First-principles data

- Mg2Ga2SeS4 (P-3m1): HSE calculated direct gap Eg^dir 1.34 eV, calculated E_gap with SO coupling 1.20 eV
- NbBO4 (I41/amd): HSE calculated direct gap Eg^dir 4.33 eV, calculated E_gap with SO coupling 4.30 eV, density 5.29 g/cc, energy relative to competing phases -27 meV atom⁻¹; vs measured: density 5.27 g/cm³ (zircon type, X-ray density)